Formula; Space group; Method; Remark; Result
orthorhombic Co₄Ge₃Mg₃; Cmcm; r²SCAN; the magnetic order is undecided; magnetic moment 0.00 μB per formula unit
Li2MgSnSe4; I-4; r2SCAN+rVV10; -; total magnetic moment 0.00 μB per formula unit